Calculated properties

We ran PBEsol+DMFT on intermetallic Co₂PtNi₂ (space group C2/m, monoclinic) and found that its electronic heat capacity coefficient γ is 77.10 mJ/(mol K²).
We ran PBEsol+DMFT on intermetallic W₃Rh (space group Immm, orthorhombic) and found that its electronic heat capacity coefficient γ is 9.168 mJ/(mol K²).
We ran PBEsol+DMFT on the (100) facet of intermetallic Y₂Pd₂Au (space group P4/mbm, tetragonal) (3.7 Å film) and found that its electronic heat capacity coefficient γ is 10.850 mJ/(mol K²).
We ran PBEsol+DMFT on Mo2V2STe7 (space group P3m1) (-0.5% uniaxial strain along [0001]) and found that its electronic heat capacity coefficient γ is 46.85 mJ/(mol K²).
When Co3N (space group P6322) (-2.25% biaxial strain in the (11-20) plane, other dimensions held) is calculated with PBEsol+DMFT, the electronic heat capacity coefficient γ is 37.624 mJ/(mol K²).
When VMo₂CrO₆ (vanadium molybdenum chromium oxide) (space group R3, rhombohedral) (at 2 GPa) is calculated with PBEsol+DMFT, the electronic heat capacity coefficient γ is 15.21 mJ/(mol K²).
We ran PBEsol+DMFT on Ba₂Mn₂Rh₂As₃P (space group C2, monoclinic) (at 4.5 GPa) and found that its electronic heat capacity coefficient γ is 22.43 mJ/(mol K²).
When intermetallic NbCoNiAl (space group F4̄3m, cubic) is calculated with PBEsol+DMFT, the electronic heat capacity coefficient γ is 17.268 mJ/(mol K²).
We ran PBEsol+DMFT on MoZrCN (space group P4mm) and found that its electronic heat capacity coefficient γ is 6.572 mJ/(mol K²).
We ran PBEsol+DMFT on VTaSi (vanadium tantalum silicide) (space group I4/mmm, tetragonal) and found that its electronic heat capacity coefficient γ is 9.096 mJ/(mol K²).
When the (110) surface of Fe4Al3Si (space group P4/mmm) (7.9 Å film) is calculated with PBEsol+DMFT, the electronic heat capacity coefficient γ is 82.08 mJ/(mol K²).
We ran PBEsol+DMFT on intermetallic CaLaRuCu (space group Amm2, orthorhombic) and found that its electronic heat capacity coefficient γ is 3.096 mJ/(mol K²).
When an isolated sheet of ruthenium triiodide (RuI₃) (space group P3̄1m, trigonal) (2 layers) is calculated with PBEsol+DMFT, the electronic heat capacity coefficient γ is 30.668 mJ/(mol K²).
When Ti₄C₃O (space group Cmmm, orthorhombic) is calculated with PBEsol+DMFT, the electronic heat capacity coefficient γ is 5.984 mJ/(mol K²).
When intermetallic Rh₃Ni₄ (space group I4/mmm, tetragonal) is calculated with PBEsol+DMFT, the electronic heat capacity coefficient γ is 61.593 mJ/(mol K²).
We ran PBEsol+DMFT on zinc-blende FeN (space group F-43m) and found that its electronic heat capacity coefficient γ is 4.574 mJ/(mol K²).